Computed values

Compound, Space group, Theory, Remark, Result
amorphous Hf90Al5La5 oxide, -, r2SCAN+rVV10, a learned potential made the glass, optical dielectric constant 4.28; static dielectric constant (electronic + ionic) 19.0
YPt5Ge2, Immm, r2SCAN meta-GGA, -, plasma energy 3.57 eV; √⟨v_F²⟩ 4.09 ×10⁵ m/s; ρ_0 × λ 18.1 ×10⁻¹⁶ Ω m²; minimum unscreened plasma frequency 3.22 eV; max. plasma freq. 3.76 eV; figure of merit ρλ along the optimal transport axis 13.8 ×10⁻¹⁶ Ω m²